First-principles data

| formula | symmetry | functional | result |
|---|---|---|---|
| CsK2LaI6 | R3 | r2SCAN+rVV10 | band center ε_4f − E_VBM of occupied La states -0.44 eV; 5p orbital population per I atom (occupied states) 5.5; band center ε_5p − E_VBM of occupied I states -0.74 eV |
| BaHfTe3 | Pnma | r2SCAN+rVV10 | band center ε_5p − E_VBM of occupied Te states -2.54 eV |
| SrAg2GeSe4 | I222 | r2SCAN+rVV10 | band center ε_4p − E_VBM of occupied Se states -3.84 eV |
| La2ZnSe4 | P21/m | r2SCAN+rVV10 | band center ε_4p − E_VBM of occupied Se states -2.47 eV |